At the DFT-r2SCAN level, Ca5 Zn3 (I4/mcm, #140) shows a unit cell volume of 940.2 Å³ and a number of atoms in the cell of 32. According to DFT-r2SCAN, Hf2N2S (Immm) has a unit cell volume of 165.8 Å³, a number of formula units Z of 2 and a volume per atom of 16.58 Å³. At the PET-OMAD-S (machine-learned potential) level, In2SbGa6Al3P12 (C2) shows a unit cell volume of 1039 Å³ and a number of atoms in the cell of 48. According to DFT-HSE06, stannite-type Cu2HgGeS4 has a unit cell volume of 322.9 Å³ and a number of atoms in the cell of 16. According to r2SCAN+rVV10, C16H16ClNO4 (Cc, #9) has a unit-cell volume (Z = 4) of 1503 Å³. At the DFT-PBEsol level, Ga1 Ti3 Zn2 (P-3m1, #164) shows a unit cell volume (6 atoms) of 90.07 Å³ and a volume per atom of 15.01 Å³. According to r2SCAN+rVV10, H6SiC2P2O6 (R-3, #148) has a unit-cell volume (hexagonal axes, Z = 3) of 534.5 Å³. At the PET-OMat-S (machine-learned potential) level, Ge3 Ni5 Pt3 Si5 (Cm, #8) shows a unit cell volume of 446.9 Å³ and a number of formula units Z of 2. According to MACE-MPA-0 (machine-learned potential), Fe4 Mn1 Sc1 (F-43m, #216) has a cell volume V (Z = 4) of 323.8 Å³ and a volume per atom of 13.49 Å³. At the vdW-DF level, Ga3 P2 Sb1 (P3m1, #156) shows a cell volume of 152.5 Å³ and a number of atoms in the cell of 6. According to MACE-MPA-0 (machine-learned potential), FePtNi2 (Pm) has a volume of the unit cell of 150.6 Å³, a number of formula units Z of 3 and a volume per atom of 12.55 Å³. According to MS-PBEl, MoGe2 (P6222) has a unit cell volume of 134.9 Å³, a number of atoms in the cell of 9 and a volume per atom of 14.99 Å³. According to DFT (LDA), Hg2 S1 Se1 (P-4m2, #115) has a volume of the conventional unit cell of 105.7 Å³ and a number of formula units Z of 1. According to MACE-MPA-0 (machine-learned potential), C1 N2 Nb2 Ta1 (C2/m, #12) has a unit cell volume of 266.6 Å³, a number of formula units Z of 4 and a volume per atom of 11.11 Å³. At the DFT-r2SCAN level, BaPbZr2O6 (Pmc21) shows a unit cell volume (Z = 2) of 296.0 Å³. According to DFT-r2SCAN, Ba1 Ni1 Si2 (P21/m, #11) (remark: doubtful: this method may have relaxed the cell to another structure than the given one) has a unit-cell volume (8 atoms) of 163.9 Å³.